In2PSb (Pmc21)
functional: DFT-PBEsol
conventional cell volume: 237.6 Å³
number of formula units Z: 2

IrAsTe (Pca21)
functional: r2SCAN+D3(BJ)
unit cell volume: 235.8 Å³
number of atoms in the cell: 12
volume per atom: 19.65 Å³

Cu2Nb (I4/mmm)
functional: DFT-r2SCAN
conventional cell volume (6 atoms): 82.12 Å³

N7H5 (P21/c)
functional: r2SCAN+rVV10
unit cell volume: 403.2 Å³
number of atoms in the cell: 48
volume per atom: 8.400 Å³

KO3Br (R3m)
functional: revPBE
remark: doubtful: it relaxed to a cell whose proportions differ from the given one's by over 8%
volume of the conventional unit cell (hexagonal axes, Z = 3): 311.0 Å³

Ta3Ti2Ba4TlO16 (P4/mmm)
functional: r2SCAN+rVV10
unit cell volume: 370.5 Å³
number of atoms in the cell: 26
volume per atom: 14.25 Å³

CoAlGe (I-4m2)
functional: DFT-PBEsol
conventional cell volume (6 atoms): 85.84 Å³

MoWZr2 (P4mm)
functional: DFT-r2SCAN
volume of the unit cell: 76.28 Å³
number of formula units Z: 1

Au2Pd9Cr (P4/mmm)
functional: DFT-r2SCAN
unit-cell volume: 183.1 Å³
number of atoms in the cell: 12

Ag3Zr2 (P4/nmm)
functional: DFT-r2SCAN
cell volume V: 193.2 Å³
number of formula units Z: 2
volume per atom: 19.32 Å³

gamma′-PtFe3N
functional: TPSS
cell volume V (5 atoms): 56.49 Å³

BiHgRe3Ti4 (I4mm)
functional: r2SCAN+rVV10
volume of the conventional unit cell: 320.4 Å³
number of atoms in the cell: 18
volume per atom: 17.80 Å³

LaIr2Ge2 (P4/nmm)
functional: r2SCAN+rVV10
volume of the conventional unit cell (10 atoms): 185.1 Å³
volume per atom: 18.51 Å³

AlVO3 (P21/m)
functional: r2SCAN+D3(BJ)
remark: not the ground state
volume of the conventional unit cell: 106.8 Å³
number of formula units Z: 2

AlPt2MgCa (I-4m2)
functional: DFT-PBEsol
volume of the conventional unit cell: 192.2 Å³
number of formula units Z: 2

CuPSe (Pmn21)
functional: DFT-r2SCAN
unit cell volume (Z = 2): 106.1 Å³
volume per atom: 17.69 Å³

rhombohedral NbKO3 (R3m)
functional: PET-OMat-S (machine-learned potential)
unit cell volume (hexagonal axes): 205.4 Å³
number of formula units Z: 3
volume per atom: 13.70 Å³

Co2Bi2O5 (Pnc2)
functional: r2SCAN+U+rVV10
unit cell volume: 240.8 Å³
number of atoms in the cell: 18

SmO3H3 (P63/m)
functional: r2SCAN+rVV10
volume of the conventional unit cell: 126.1 Å³
number of atoms in the cell: 14
volume per atom: 9.010 Å³

Sn2Ag3Si3P6 (I-43m)
functional: r2SCAN+rVV10
cell volume V: 1113 Å³
number of atoms in the cell: 56

La2H4BrCl (P2/m)
functional: BEEF-vdW
volume of the conventional unit cell: 304.5 Å³
number of atoms in the cell: 16

Cr2Rb3CsF12 (P-4m2)
functional: PBE+U
unit cell volume: 347.4 Å³
number of formula units Z: 1

CuPd2Ti (I4/mmm)
functional: DFT-HSE06
unit cell volume (Z = 2): 112.7 Å³
volume per atom: 14.09 Å³

InAgS2 (I-4m2)
functional: DFT-PBE
unit cell volume (32 atoms): 1694 Å³